Calculated properties

Compound & Space group & Case & Functional & Result \\
\hline
Sc6As2S & C2/m & (001) surface, ending in As over Sc & r2SCAN & vacuum work function 3.27 eV \\
sinoite (Si$_2$N$_2$O) & - & - & r2SCAN & lowest zone-center optical phonon frequency (negative if imaginary) 184.9 1/cm; directionally averaged lattice thermal conductivity κ$_L$ at 300 K 93.28 W/m-K; orientation-averaged phonon thermal conductivity at 300 K for isotopically pure material 94.88 W/m-K \\
NiCu$_3$ & Pm$\bar{3}$m, cubic & - & MACE-MPA-0 (machine-learned potential) & lowest zone-center optical phonon frequency (negative if imaginary) 165.6 1/cm \\
FePtNi2 & I-4m2 & - & r2SCAN & a 3.670 angstrom; lattice parameter c 7.277 angstrom; mass per unit volume 12.48 g cm⁻³; average nearest-neighbor distance 2.584 angstrom; average bond length from Fe to its 12 closest atoms 2.588 angstrom \\